r2SCAN run on Ge-I finished: theoretical minimum direct energy gap = 0.28 eV
HSE06 run on Y2Sc3AlN6 (space group C2), neutral V_Y defect (site 1 of 2), supercell of 48 atoms (remark: doubtful: the moment doesn't fit the electron count, so bands are partly filled on this k-mesh) finished: theoretical maximum gap around the Fermi energy = 0.952 eV, theoretical HOMO-LUMO gap = 0.000 eV, net spin magnetisation per cell = 2 Bohr magnetons, maximum local spin moment = 0.628 Bohr magnetons
r2SCAN+rVV10 run on ζ-Fe2N-type W2C(010) on a cubic InP(110) substrate (remark: this method failed a lab check: work of separation) finished: work per unit area to separate the interface into two free surfaces = 2.64 J m-2
r2SCAN+rVV10 and r2SCAN run on AgBiO2 (space group P2_1/m) finished: frequency ω of the strongest infrared-active mode = 190 cm-1, IR intensity of the most intense mode = 858 km/mol, total integrated IR intensity = 2750 km/mol, wavenumber of the highest-lying longitudinal polar phonon = 627 cm-1
r2SCAN+U run on CeU2O6 (space group Immm) finished: CIE 1976 lightness = 45, a* value = 1, b* = -3, C* = 3
r2SCAN+rVV10 run on Bi2SeS2 (space group Immm) finished: Pugh's ratio B/G = 2.75, speed of longitudinal sound waves = 3.12 km s⁻¹, sound velocity v_T (shear mode) = 1.54 km s⁻¹, Debye velocity = 1.73 km s⁻¹, θ_D = 167 K, κ_ph,min = 0.36 W/m·K
r2SCAN+D3(BJ) run on CoAsO4 (space group C2/m), -2.4% biaxial strain in the (100) plane (remark: without LO-TO splitting) finished: highest Γ-point phonon frequency = 724 cm-1
r2SCAN+rVV10 run on rutile-type RuO2(110) on a rhombohedral MgPdF6(21-3-2) substrate (remark: this method failed a lab check: work of separation) finished: work per unit area to separate the interface into two free surfaces = 1.11 J m-2
r2SCAN run on Cu2TiN2 (space group P-3m1) finished: C33 = 233.6 GPa, C44 = 78.88 GPa, Poisson's ratio from the Hill-averaged bulk and shear moduli = 0.290, speed of sound (longitudinal, polycrystalline) = 6.891 km s⁻¹, S-wave velocity of the polycrystalline material = 3.747 km s⁻¹, θ_D^el = 575.5 K
r2SCAN+U run on Sr3CaMn2O8 (space group P4mm) finished: O c-axis RMS displacement at 298 K = 0.085 Å, u_rms of O perpendicular to c at 298 K = 0.087 Å
r2SCAN + SOC run on MgNi3B2 (space group P6422), electrons (remark: The undoped crystal's own electrons and holes change the coefficient by 10 μV/K or more up to 10²¹ per cm³ at 300 K, up to 10²¹ at 600 K and up to 10²¹ at 900 K, and the second set's often at heavier doping and lower temperature too. Those values, of which some even have their sign reversed, hang on the overlap, and on giving electrons and holes the same relaxation time. r2SCAN can close a real gap) finished: thermoelectric power (TEP) at room temperature with doping of 1e+18 per cubic centimetre = 28 μV/K, thermoelectric power (TEP) at room temperature with doping of 1e+19 per cubic centimetre = 28 μV/K, thermoelectric power (TEP) at room temperature with doping of 1e+20 per cubic centimetre = 26 μV/K, thermoelectric power (TEP) at room temperature with doping of 1e+21 per cubic centimetre = -1 μV/K
HSE06+D3 run on Ga2TeS4 (space group I4/m) finished: magnetization M = 0.00 Bohr magnetons per atom
r2SCAN run on TiPt6Cu3 (space group P21/m) finished: worst-axis ρ_0λ = 19.6 ×10⁻¹⁶ Ω m²
HSE06 run on CaCuCo2F8 (space group Cmmm) finished: largest unsigned sphere-projected magnetic moment among cobalt sites = 2.65 Bohr magnetons, largest unsigned sphere-projected magnetic moment among copper sites = 0.84 Bohr magnetons
r2SCAN + SOC run on Ge2O3 (space group R-3), holes finished: (S²σ/τ)_max at room temperature = 3.5 ×10¹⁰ W/(m K² s), (S²σ/τ)_max at T = 600 K = 14 ×10¹⁰ W/(m K² s), (S²σ/τ)_max at T = 900 K = 31 ×10¹⁰ W/(m K² s)
r2SCAN+rVV10 run on Rb2KLuI6 (space group Fm-3m) finished: atomic volume = 47.5 Å³ per atom